formula, space group, theory, phonon cutoff frequency [cm-1], "ω_LO,max at Γ [cm-1]", average phonon wavenumber [cm-1], Debye temperature from the first moment of the phonon density of states [K], maximum phonon gap width Δω_max [cm-1], zero-point energy (ZPE) [meV per atom]
La2SiO4(CN2), P21/c, DFT (r2SCAN), 2098, 2098, 465, 892, 730, 86.5